Simulation summary

Task: estimate the DFT (PBE) result for GaAl3As2N6 (space group P3m1, trigonal).
Answer: cell volume V (12 atoms) 155.0 Å³ and volume per atom 12.91 Å³

Task: estimate the DFT (PBEsol) result for K4HgCS (space group R3m).
Answer: cell volume V (hexagonal axes) 626.3 Å³ and number of formula units Z 3

Task: estimate the r2SCAN+rVV10 result for AgBi4Te7 (space group P-3m1).
Answer: volume of the conventional unit cell (Z = 1) 394.8 Å³

Q: What does DFT (PBEsol) give for CsIF (space group I4/mmm, tetragonal)?
A: The cell volume V (Z = 4) is 398.9 Å³ and the volume per atom is 33.24 Å³.